1. C13H11BrO2 in P2_1, monoclinic: HSE06 calculated least direct gap 2.98 eV, calculated band gap with spin-orbit coupling 2.85 eV
2. Li2SrThSe4 in P2/m, monoclinic: HSE06 calculated least direct gap 2.35 eV, calculated band gap with spin-orbit coupling 2.30 eV, calculated least direct gap with spin-orbit coupling 2.30 eV
3. C8H6N2O2 in P-1, triclinic: HSE06 calculated least direct gap 2.81 eV, calculated band gap with spin-orbit coupling 2.81 eV
4. Li2VO(SO4)2 in I4cm, tetragonal: HSE06 calculated least direct gap 4.71 eV